| Crystal | Space group | Method | Result |
|---|---|---|---|
| Hf2RhZn | P4/mmm | r2SCAN+SOC | unit cell volume (Z = 1) 69.73 Å³ |
| ZnH₂O | #33 | DFT-r2SCAN | unit cell volume (16 atoms) 158.6 Å³ |
| As₂SeS₂ | #5 | r2SCAN+rVV10 | unit cell volume 496.0 Å³; number of formula units Z 4; volume per atom 24.80 Å³ |
| Os₅Ta₂SiB₂ | #127 | DFT-PBE | unit cell volume 259.0 Å³; number of formula units Z 2; volume per atom 12.95 Å³ |
| CrPd5Te | P4/mmm | DFT-PBEsol | unit cell volume (Z = 1) 114.5 Å³; volume per atom 16.35 Å³ |
| GaAl3Sb4 | Pm | DFT-r2SCAN | unit cell volume (8 atoms) 235.0 Å³; volume per atom 29.38 Å³ |
| Pb2TeSe | R-3m | DFT (LDA) | unit cell volume (hexagonal axes) 358.8 Å³; number of formula units Z 3; volume per atom 29.90 Å³ |
| ZnScNpO6 | P-31c | DFT-r2SCAN | unit cell volume 218.9 Å³; number of atoms in the cell 18; volume per atom 12.16 Å³ |
| WYBa₂O₆ | #84 | r2SCAN+U | unit cell volume (20 atoms) 299.0 Å³ |
| PtPd2 | Fmmm | EAM (force field) | unit cell volume (12 atoms) 176.2 Å³ |
| EuPt4Ge2 | Cmmm | DFT-r2SCAN | unit cell volume 249.9 Å³; number of atoms in the cell 14 |
| Pt₂Ni₂Mo₃W | #25 | DFT-PBE | unit cell volume 115.8 Å³; number of formula units Z 1; volume per atom 14.48 Å³ |
| ordered Mg₀.₂₅Hg₀.₇₅O | #156 | MACE-MPA-0 (machine-learned potential) | unit cell volume 134.4 Å³; number of atoms in the cell 8 |
| ordered LaIn₀.₅Ga₁.₅Al₂ | #38 | SevenNet-l3i5 (machine-learned potential) | unit cell volume (20 atoms) 432.0 Å³ |
| SrMgZn2In2 | P-3m1 | DFT-PBEsol | unit cell volume 138.2 Å³; number of atoms in the cell 6 |
| Cd₅MgSe₆ | #146 | DFT-r2SCAN | unit cell volume (hexagonal axes) 1023 Å³; number of formula units Z 3 |